compound	space group	functional	result
In2Ir12Si7	P-6, #174	r²SCAN	energy above the convex hull 83 meV/atom; E_coh per atom 6.38 eV per atom; electronic DOS g(EF) 0.35 per eV per atom; bare Sommerfeld coefficient 17.4 mJ/(mol K²); mass per unit volume 14.65 g/cc; DFT+SOC formation energy -0.496 eV per atom
RhLaSbO6	P312, #149	r²SCAN	Cv(50 K) 29.7 J/(mol K); Cv(100 K) 71.1 J/(mol K); Cv(200 K) 134.1 J/(mol K); Cv(298 K) 170.1 J/(mol K); Cv(600 K) 207.9 J/(mol K); Cv(1000 K) 217.8 J/(mol K)
AlSnIr2Fe2Ti2	P-4m2, #115	PBEsol+DMFT	electronic specific-heat coefficient γ 30.312 mJ/(mol K²)
RhCoSi4	P4/mmm, #123	PBEsol	linear CTE α_avg (300 K) 8.630 ppm/°C; Grüneisen coefficient at a temperature of 300 K 1.730; constant-pressure heat capacity (Cp) at 300 K 131.70 J/(mol K); S at 298.15 K 136.86 J/(mol K)
AuCaBa	P21/c, #14	r²SCAN	energy above the convex hull 46 meV/atom; E_coh per atom 3.08 eV per atom; electronic DOS g(EF) 0.72 per eV per atom; bare Sommerfeld coefficient 5.13 mJ/(mol K²); mass per unit volume 5.30 g/cc; DFT+SOC formation energy -0.568 eV per atom
Al2Ir2FeTi2Mg	P-4m2, #115	r²SCAN	energy above the convex hull 51 meV/atom; E_coh per atom 5.36 eV per atom; electronic DOS g(EF) 0.48 per eV per atom; bare Sommerfeld coefficient 9.04 mJ/(mol K²); mass per unit volume 8.86 g/cc; DFT+SOC formation energy -0.707 eV per atom
Pd2BaSb2	I4/mmm, #139	r²SCAN+rVV10	energy above the convex hull 12 meV/atom; E_coh per atom 4.20 eV per atom; electronic DOS g(EF) 0.39 per eV per atom; bare Sommerfeld coefficient 4.55 mJ/(mol K²); mass per unit volume 8.02 g/cc; DFT+SOC formation energy -0.856 eV per atom
BaLaSi2	Amm2	r²SCAN	energy above the convex hull 97 meV/atom; E_coh per atom 4.42 eV per atom; electronic DOS g(EF) 0.49 per eV per atom; bare Sommerfeld coefficient 4.60 mJ/(mol K²); mass per unit volume 4.80 g/cc
Mn2Ca3Si3O12	I41/a, #88	r²SCAN+U	vibrational entropy S_vib at T = 50 K 10 J/(mol K); vibrational entropy S_vib at T = 100 K 54 J/(mol K); vibrational entropy S_vib at T = 200 K 180 J/(mol K); vibrational entropy S_vib at T = 298 K 302 J/(mol K); vibrational entropy S_vib at T = 600 K 584 J/(mol K); vibrational entropy S_vib at T = 1000 K 820 J/(mol K)
LaMgIn4O8	R3m	r²SCAN	energy above the convex hull 108 meV/atom; E_coh per atom 4.91 eV per atom; electronic DOS g(EF) 0.11 per eV per atom; bare Sommerfeld coefficient 3.6 mJ/(mol K²); mass per unit volume 6.27 g/cc
A-site-ordered spinel Cr4GaCuS8	-	r²SCAN	vibrational entropy S_vib at T = 50 K 18 J/(mol K); vibrational entropy S_vib at T = 100 K 80 J/(mol K); vibrational entropy S_vib at T = 200 K 223 J/(mol K); vibrational entropy S_vib at T = 298 K 337 J/(mol K); vibrational entropy S_vib at T = 600 K 564 J/(mol K); vibrational entropy S_vib at T = 1000 K 739 J/(mol K)
NiRuF6	R-3	r²SCAN+U	Cv(50 K) 26.4 J/(mol K); Cv(100 K) 74.4 J/(mol K); Cv(200 K) 135.2 J/(mol K); Cv(298 K) 163.2 J/(mol K); Cv(600 K) 188.8 J/(mol K); Cv(1000 K) 195.2 J/(mol K)